First-principles data

Q: What does SG4 give for BaPt2Cu3 [P6/mmm]?
A: The volume of the conventional unit cell (Z = 1) is 103.9 Å³.

Q: What does DFT (r2SCAN) give for FePt2Cd [P4/mmm]?
A: The volume of the conventional unit cell is 62.33 Å³ and the number of atoms in the cell is 4.

Task: estimate the MACE-MPA-0 (machine-learned potential) result for TaCd [Cmme].
Answer: volume of the conventional unit cell (8 atoms) 156.6 Å³ and volume per atom 19.57 Å³

Q: What does MACE-MPA-0 (machine-learned potential) give for CeNiSn [Pnma]?
A: The volume of the conventional unit cell (Z = 4) is 257.0 Å³ and the volume per atom is 21.42 Å³.

Q: What does EAM (force field) give for PtPd2Cu [Cmcm]?
A: The volume of the conventional unit cell is 222.7 Å³ and the number of formula units Z is 4.

Task: estimate the r2SCAN+rVV10 result for Ag4HgCl7 [P-1].
Answer: volume of the conventional unit cell (Z = 1) 274.2 Å³ and volume per atom 22.85 Å³

Q: What does DFT (PBEsol) give for Li2SnO3 (lithium stannate) [Cmmm]?
A: The volume of the conventional unit cell is 124.9 Å³, the number of formula units Z is 2 and the volume per atom is 10.41 Å³.

Task: estimate the MACE-MPA-0 (machine-learned potential) result for YMnIr2Al [I-4m2] (remark: not the ground state).
Answer: volume of the conventional unit cell (10 atoms) 179.6 Å³

Q: What does PET-OMAD-S (machine-learned potential) give for Na2ZnSiSe4 [I-4]?
A: The volume of the conventional unit cell is 403.1 Å³ and the number of atoms in the cell is 16.

Task: estimate the DFT (r2SCAN) result for Ni3Zn2Ga [P-3m1].
Answer: volume of the conventional unit cell (Z = 1) 70.08 Å³ and volume per atom 11.68 Å³

Q: What does MACE-MPA-0 (machine-learned potential) give for Fe3Pt2PdNi6 [Pmm2]?
A: The volume of the conventional unit cell is 150.0 Å³, the number of formula units Z is 1 and the volume per atom is 12.50 Å³.

Task: estimate the DFT (r2SCAN) result for Ca2MgGe2O7 [P-42_1m].
Answer: volume of the conventional unit cell (24 atoms) 327.6 Å³ and volume per atom 13.65 Å³